Computed values

r2SCAN meta-GGA gives VCuZn (I4mm) a field gradient Vzz (V) of 1.42 ×10²¹ V/m², a field gradient's asymmetry (V) of 0.10, a quadrupole coupling size (V) of 1.79 MHz, a highest NQR line (V) of 0.383 MHz, a field gradient Vzz (Cu) of -0.21 ×10²¹ V/m² and a field gradient's asymmetry (Cu) of 0.23.
r²SCAN+U gives Cd1 Cu1 F6 Zn1 (C2/c, No. 15) a calculated band gap of 2.78 eV.
r2SCAN meta-GGA predicts that Ge in place of Ga or In at the interface of In0.25Ga0.75As on GaAs(001) (1.56×10¹⁴ per cm²) has a segregation energy (from the interior of GaAs) of -0.04 eV, a segregation energy (from the interior of In0.25Ga0.75As) of 0.04 eV and a partition energy (inside In0.25Ga0.75As less inside GaAs) of -0.07 eV.
r2SCAN meta-GGA gives MnCo (P4/mmm) a volume of 12.2 Å³/atom.
r2SCAN meta-GGA gives Rh12 Sn7 Sr2 (P-6, No. 174) a bulk modulus of 140 GPa.
HSE06 hybrid DFT predicts that Cd4 S3 Se1 (Pmn21, No. 31) has a calculated band gap of 2.01 eV.
DFT (PBEsol) gives Ga1 N1 Ti2 (R3m, No. 160) a lowest optical phonon at the zone centre (negative if imaginary) of 121.7 cm⁻¹, a resistivity from phonons at 300 K (in the basal plane) of 18.08 μΩ cm, a resistivity from phonons at 300 K (along c) of 41.07 μΩ cm, an electron-phonon coupling constant λ of 0.277 and an electrons' mean free path at 300 K of 6.931 nm.
HSE06 hybrid DFT predicts that Nb2 O6 Ta1 (P21/c, No. 14) has a calculated least direct gap of 1.07 eV, a calculated band gap with spin-orbit coupling of 1.05 eV, a density of 7.34 g/cm³ and an energy above competing phases of 41 meV/atom.